DFT results

[diffusion Monte Carlo on cohesion (with LDA's fixed nodes)] Ba1 Cd2 Cl6 (space group P-31m): DMC cohesive energy = 3.14 eV per atom
[diffusion Monte Carlo on cohesion (with LDA's fixed nodes)] O1 Sb2 Se2 (space group C2/m): DMC cohesive energy = 3.25 eV per atom
[diffusion Monte Carlo on cohesion (with LDA's fixed nodes)] Ag2 Se4 Si1 Zn1 (space group I-4): DMC cohesive energy = 3.15 eV per atom